Computed values

According to PBEsol+U+V (U and V by linear response), Fe₂O(PO₄) in C2/c (element: Fe) has a largest moment of an atom by PBEsol+U+V of 3.94 μB.